DFT results

tetragonal Mg₂HgZnSe₄ (I-42m), Li_{Hg} by r2SCAN+rVV10 with HSE06 band edges (remark: further charges may be stable) -> unpaired electrons (charge 0) 1, unpaired electrons (charge -1) 0.00